Computed values

At the PBE level, LaOs<sub>2</sub>Si<sub>2</sub> [I4/mmm] shows a unit cell volume of 180.4 Å³ and a number of formula units Z of 2.
According to r²SCAN, LuTc2SiC [Cmcm] has a cell volume V of 275.8 Å³ and a number of formula units Z of 4.
At the PBEsol level, PrCuAl3 [I4mm] shows a conventional cell volume (10 atoms) of 185.6 Å³.
According to PBEsol, Ti<sub>4</sub>AlO<sub>2</sub>S [P-6m2] has a cell volume V (8 atoms) of 97.49 Å³ and a volume per atom of 12.19 Å³.